Computed values

- PtAg2Sn4 in C2/m: r2SCAN+SOC volume of the conventional unit cell 315.3 Å³, number of atoms in the cell 14
- InPS4 in I-4: optB88-vdW unit cell volume (Z = 2) 294.0 Å³, volume per atom 24.50 Å³
- PtTe in R-3m: MS2 unit cell volume (hexagonal axes) 269.3 Å³, number of atoms in the cell 12, volume per atom 22.44 Å³
- alpha-quartz SiO2 in P3_221: DFT-r2SCAN cell volume V (Z = 3) 113.9 Å³
- Mg2Ru2Ga in P4/mbm: DFT-r2SCAN unit-cell volume (Z = 2) 168.1 Å³
- LaPt2Al3 in P6/mmm: r2SCAN+rVV10 conventional cell volume (Z = 1) 110.5 Å³, volume per atom 18.42 Å³
- LiCa4F10 in C2/m: DFT-r2SCAN unit-cell volume (30 atoms) 379.8 Å³
- YInS2 in R-3m: r2SCAN+rVV10 unit cell volume (hexagonal axes, Z = 3) 303.6 Å³, volume per atom 25.30 Å³
- Ti2CGa MAX phase in P6_3/mmc: DFT (LDA) volume of the conventional unit cell (Z = 2) 103.8 Å³
- Zn2GeP2Cl2 in C2: revPBE+D3(BJ) volume of the unit cell 302.5 Å³, number of formula units Z 2
- FeSbSe in P2_1/c: r2SCAN+rVV10 volume of the unit cell (Z = 4) 213.6 Å³
- α-Si3N4: DFT-PBE volume of the conventional unit cell 299.0 Å³, number of formula units Z 4, volume per atom 10.68 Å³
- 1T-NiTe2: AM05 cell volume (Z = 1) 65.43 Å³
- LaCrOS2 in Pnma: r2SCAN+rVV10 unit cell volume (Z = 4) 349.2 Å³
- CdHgZnTe3 in P3m1: DFT-PBE conventional cell volume 205.1 Å³, number of formula units Z 1, volume per atom 34.18 Å³
- 3R-InSe: DFT (LDA) unit cell volume (hexagonal axes, Z = 6) 330.6 Å³
- TiCoNiAl5 in I4mm: EAM (force field) (remark: doubtful: it relaxed to a cell whose proportions differ from the given one's by over 8%) cell volume (Z = 2) 247.2 Å³
- Hf2ZnN in Cmcm: r2SCAN+rVV10 unit cell volume 237.1 Å³, number of atoms in the cell 16
- BaCo2Ge2 in I4/mmm: DFT-HSE06 cell volume V (Z = 2) 193.1 Å³
- GaAl4PAs4 in Imm2: DFT-PBEsol cell volume V 445.8 Å³, number of formula units Z 2
- PtSc6I10 in P-1: r2SCAN+rVV10 cell volume (17 atoms) 553.7 Å³
- Ni3MnO4 in R-3m: r2SCAN+U cell volume V (hexagonal axes) 229.7 Å³, number of formula units Z 3, volume per atom 9.570 Å³
- Ga2Si2O7 in C2/m: DFT-r2SCAN volume of the unit cell (22 atoms) 229.1 Å³
- Mg2HfTiN4 in P2/m: DFT-r2SCAN unit cell volume 83.75 Å³, number of formula units Z 1